Formula; Symmetry; Method; Result
Sb4Te3; #164; r²SCAN+rVV10; magnetic moment 0.00 μB/formula unit
F6NiPtRb2; #139; r²SCAN+U; total spin moment per formula unit 0.00 μB
AsBCsNbO6; #33; r2SCAN meta-GGA; total magnetic moment per formula unit 0.00 μB
TcSb; P63/mmc; r2SCAN meta-GGA; net magnetic moment 0.00 μB per formula unit